Calculated properties

orthorhombic LiSnPS [No. 29] by HSE06 hybrid DFT => computed band gap 2.70 eV
rhombohedral RbLi2SbBr6 [No. 148], +1.6% biaxial strain in the (0001) plane by HSE06 hybrid DFT => computed band gap 3.66 eV
rhombohedral TlInO2 [No. 166] by HSE06 hybrid DFT => computed band gap 1.36 eV
rhombohedral Ba2AsI [No. 160] by TASK => computed band gap 2.52 eV
Ga6P3SbAs2 [Cm] by HSEsol => computed band gap 0.94 eV
orthorhombic SiO2 [No. 36] by HSE06 hybrid DFT => computed band gap 7.58 eV [experiment: SiO2 (phase not stated): band gap 9.0 eV (300 K)]
orthorhombic Mn5Fe5Si6 [No. 38] by r2SCAN meta-GGA => computed band gap 0.00 eV
NiCuN [P4/nmm], at 12 GPa by HISS (remark: doubtful: it relaxed to a cell whose proportions differ from the given one's by over 8%) => computed band gap 0.00 eV
monoclinic Sc2Te3 [No. 15] by r²SCAN+rVV10 => computed band gap 0.17 eV
low-temperature ludwigite Fe3O2(BO3) by HSE06 hybrid DFT => computed band gap 1.06 eV
BaPtSn2Si [I4mm] by HSE06 hybrid DFT => computed band gap 0.00 eV
monoclinic ordered CuInSi0.5Ge0.5Se4 [No. 5] by B3PW91 => computed band gap 2.19 eV
Sc0.35Ga0.65TaO4 [No. 13], random substitutional alloy by HSE06 hybrid DFT => computed band gap 5.22 eV
monoclinic Al2SSeTe [No. 8] by HSE06 hybrid DFT => computed band gap 2.14 eV
hexagonal CrRh2(0001) surface [No. 194], 12.7 Å film by PBEsol+DMFT => computed band gap 0.00 eV
Cd5OTe4 [I-4m2] by mTASK => computed band gap 1.61 eV